Q: What does r2SCAN meta-GGA give for ordered SrAg2Sb0.5As1.5 in P-4m2?
A: The shear modulus is 14.6 GPa, the E is 40.8 GPa, the Poisson's ratio is 0.39, the ρ is 6.82 g/cm3 and the bulk modulus is 64.3 GPa.

Q: What does r2SCAN meta-GGA give for Y3MgIr8 in R3m?
A: The maximum ρλ over the transport axes is 20.2 ×10⁻¹⁶ Ω m².

Q: What does WC give for a neutral Fe vacancy in LaFe2Ga9 in P6/mmm (24-atom cell, from the pure elements) (remark: doubtful: it includes the strain energy of another functional's geometry)?
A: The E_form is 0.94 eV.

Q: What does r²SCAN with HSE06 band edges give for O vacancy in InVO4 in Cmcm (site 8f at 0 0.25 0.05, in the growth that favours it most)?
A: The defect formation energy at the valence band maximum (q = +1) is -0.61 eV, the defect formation energy at the valence band maximum (q = 0) is 2.31 eV and the defect formation energy at the valence band maximum (q = -1) is 6.07 eV.

Q: What does r2SCAN meta-GGA give for LiNb10O18 in P21/c?
A: The DOS at EF is 0.23 per eV per atom.

Q: What does r²SCAN+SOC give for ZrTiGeSi3 in C2221?
A: The mean density of states in a window of roughly ±0.4 eV centred on EF is 0.354 states/eV per atom.

Q: What does SCAN+rVV10 give for the (11-20) surface plane of CsSnSb in P63mc (film thickness 9.0 Å) (remark: doubtful: it includes the strain energy of another functional's geometry)?
A: The surface energy per unit area is 0.42 J/m^2.

Q: What does r²SCAN, from the optical spectrum give for YNiIr2Si2 in Imma?
A: The free-carrier plasma energy is 2.92 eV.

Q: What does r2SCAN meta-GGA give for MgSe2O5 in Pbcn?
A: The average on-site force constant of Mg is 142 N/m, the average on-site force constant of Se is 525 N/m and the average on-site force constant of O is 234 N/m.

Q: What does r2SCAN meta-GGA give for Hf2Bi in C2/m?
A: The interband ε2 at 0.5 eV is 29, the interband ε2 at 0.75 eV is 21, the interband ε2 at 1 eV is 19, the interband ε2 at 1.25 eV is 21, the interband ε2 at 1.5 eV is 25 and the interband ε2 at 2 eV is 28.

Q: What does r2SCAN meta-GGA give for ordered Mg0.125Cd0.875Te in F-43m?
A: The conduction band edge slope dE_c/dT at room temperature with fixed lattice parameters is -0.14 meV/K, the CBM ZPR (fixed lattice) is -18 meV and the fixed-lattice ΔE_CBM(300 K) is -55 meV.

Q: What does r²SCAN+U give for Na2MnF4 in Pbam?
A: The net magnetization is 0.00 μ_B/atom.

Task: estimate the r²SCAN+rVV10 result for C8H10Ag2N6O4S in C2/c.
Answer: bulk modulus 28 GPa

Task: estimate the r2SCAN meta-GGA result for the (110) surface of stannite CuZn2GaSe4 in I-42m (ending in Zn2Se2 over CuGaSe2, from the bulk band edges).
Answer: surface electron affinity χ 4.32 eV

Task: estimate the r2SCAN meta-GGA result for NaBiSn2S4 in Fmm2.
Answer: cell volume per atom 24.7 Å³ per atom

Q: What does r²SCAN+rVV10 give for BNH3F3 in Cm?
A: The calculated bandgap is 8.68 eV.

Task: estimate the r²SCAN with HSE06 band edges result for a Sb vacancy (V_Sb) in Sr3Al3Ge2SbO14 in P321 (remark: further charges may be stable).
Answer: 0–0 transition energy for hole capture starting from charge state -2 2.85 eV, reorganisation energy λ for hole capture by a centre of charge -2 1.83 eV, luminescence peak if a centre of charge -2 captures a hole radiatively 1.02 eV and emission bandwidth at room temperature for hole capture by a center of charge -2 0.74 eV

Q: What does r²SCAN+rVV10 give for Na2BiInSe4 in P2/m?
A: The magnitude of CQ(In) is 13.9 MHz and the position of the highest-frequency peak in the indium NQR spectrum is 2.20 MHz.

Q: What does HSE06 hybrid DFT give for BaAg2GeS4 in I-42m?
A: The calculated bandgap is 1.66 eV.
Measurements on BaAg2GeS4 (I-42m) find a band gap of 2.12 eV (tetragonal).

Task: estimate the r2SCAN meta-GGA result for Al3MoRu2 in P4/mmm.
Answer: formation energy per atom -0.53 eV atom⁻¹

Q: What does DD-RSH-CAM give for a P-on-Ga antisite defect (P_Ga) in ordered Ga0.5Al0.5P in P-4m2?
A: The transition level ε(2+/+) measured from the VBM is 1.23 eV, the transition level ε(2+/+) measured down from the CBM is 1.17 eV, the transition level ε(+/0) measured from the VBM is 1.49 eV, the transition level ε(+/0) measured down from the CBM is 0.91 eV, the transition level ε(0/−) measured from the VBM is 2.30 eV and the transition level ε(0/−) measured down from the CBM is 0.10 eV.

Q: What does r2SCAN meta-GGA give for La2PdCu in Amm2?
A: The net magnetization is 0.00 μ_B/atom.

Task: estimate the r2SCAN meta-GGA result for HfZrO in P21/c.
Answer: mean imaginary part of the interband dielectric function from 800 to 2500 nm 26

Task: estimate the DFT-LDA result for In5C3As in P63mc (remark: doubtful: it includes the strain energy of another functional's geometry).
Answer: formation energy per atom 0.82 eV atom⁻¹